Calculated properties

Compound	Symmetry	Functional	Remark	Mixing enthalpy with respect to R-3m AgCoS2 and R-3m AgCoSe2 [meV atom⁻¹]
Ag3Co3SeS5	No. 8	MACE-MPA-0+D3(BJ) (machine-learned potential)	doubtful: the cell and its end members may not have kept one structure	4.590